r²SCAN gives β-zinc oxalate a rms displacement at 298 K (O, a) of 0.077 Å, a rms displacement at 298 K (O, b) of 0.110 Å and a rms displacement at 298 K (O, c) of 0.110 Å.

r²SCAN predicts that BeGeN2 (Pna21) has a rms displacement at 298 K (Be, a) of 0.067 Å, a rms displacement at 298 K (Be, b) of 0.065 Å, a rms displacement at 298 K (Be, c) of 0.067 Å, a rms displacement at 298 K (Ge, a) of 0.049 Å, a rms displacement at 298 K (Ge, b) of 0.050 Å and a rms displacement at 298 K (Ge, c) of 0.050 Å.